Computed values

magnesium cadmium telluride MgCd2Te3 in No. 9, Fe at an interstitial site (Fe_i) by r2SCAN+rVV10, against HSE06's band edges → donor CTL below the CB minimum 0.06 eV, distance of the deepest charge transition level from the closer band edge 0.79 eV
C6H12MgO14P2 in P-1, holes by HSE06 with spin–orbit coupling (remark: The holes are so heavy that they may hop rather than move in bands, which the calculation assumes) → S at carrier concentration 1e+18 cm⁻³ and T = 600 K 773 uV/K, S at carrier concentration 1e+19 cm⁻³ and T = 600 K 574 uV/K, S at carrier concentration 1e+20 cm⁻³ and T = 600 K 376 uV/K, S at carrier concentration 1e+21 cm⁻³ and T = 600 K 178 uV/K
4H(a)-tantalum diselenide, strained +5.4% in shear between [1-100] and [0001] by r2SCAN+D3(BJ) → DOS within ~0.4 eV of E_F 0.637 states/eV per atom, ΔE vs. the undeformed cell 0.454 meV per atom, stress in shear -0.291 GPa
intermetallic Mg2ZrRh4In in No. 123 by rVV10 (remark: doubtful: the average over energy may be far from the value at the Fermi level itself, and can even change the other way) → DOS within ~0.2 eV of E_F 0.243 states/eV per atom